Calculated properties

orthorhombic V₅Si (Cmmm) was studied in r2SCAN, where its E_f equals -0.28 eV/atom. Within HSE06, CaPbTi2O6 (P4mm) (remark: doubtful: it relaxed to a cell whose proportions differ from the given one's by over 8%) is found to have an E_f of -2.80 eV/atom. B4C (Cm) was studied in r2SCAN-L, where its E_f equals -0.12 eV/atom. Experiment gives B4C (R-3m) a formation enthalpy of -71 kJ/mol, or -0.147 eV/atom (298 K). trigonal AlNaSe₂ (P3̄m1) was studied in RPA@r2SCAN (remark: doubtful: it includes the strain energy of another functional's geometry), where its E_f equals -1.26 eV/atom. Within r2SCAN, Sr3YB24 (Pmmm) is found to have an E_f of -0.52 eV/atom. Within r2SCAN, rhombohedral Ga₇NAs₆ (R3) is found to have an E_f of -0.40 eV/atom. Within r2SCAN+rVV10, Sc3RhO6 (R-3) is found to have an E_f of -3.17 eV/atom. rhombohedral Be₂Mg₅Se₃Te₄ (R3m) was studied in HSE06, where its E_f equals -0.99 eV/atom. CsCeBr4 (Cmcm) was studied in r2SCAN+U, where its E_f equals -2.17 eV/atom. Co3Ni (Cmmm) was studied in r2SCAN, where its E_f equals 0.01 eV/atom. Within r2SCAN, SrSeF6 (Fm-3m) is found to have an E_f of -2.60 eV/atom. tetragonal ordered ZnS₀.₅Se₀.₂₅Te₀.₂₅ (P4̄m2) was studied in MS0, where its E_f equals -0.65 eV/atom. Within r2SCAN+rVV10, trigonal BiHgAs (P3m1) is found to have an E_f of 0.05 eV/atom. Within PET-OMat-S (machine-learned potential), VCu7 (Fm-3m) is found to have an E_f of 0.15 eV/atom. Within r2SCAN, Sc2WRh5B2 (P4/mbm) is found to have an E_f of -0.67 eV/atom. Within r2SCAN+U, trigonal CoCdCaF₆ (P3̄1c) is found to have an E_f of -2.97 eV/atom. Within r2SCAN, Y2CoNi3As4 (P-4m2) is found to have an E_f of -0.81 eV/atom. monoclinic C₁₂H₂₂O₂ (P2₁) was studied in r2SCAN+rVV10, where its E_f equals -0.23 eV/atom. monoclinic GaCoNi₂ (C2/m) was studied in r2SCAN, where its E_f equals -0.17 eV/atom. Within r2SCAN, orthorhombic AlYC (Cmcm) is found to have an E_f of -0.51 eV/atom. MnZrS4 (P2/m) was studied in r2SCAN+rVV10, where its E_f equals -1.22 eV/atom. Within HSE06, monoclinic RhNi₂Cs₂Se₄ (C2/m) is found to have an E_f of -0.87 eV/atom. Within LDA, cubic AuTa (Pm3̄m) ((1,1) superlattice) is found to have an E_f of 0.16 eV/atom. PuAl2Si2 (Imma) was studied in r2SCAN, where its E_f equals -0.37 eV/atom.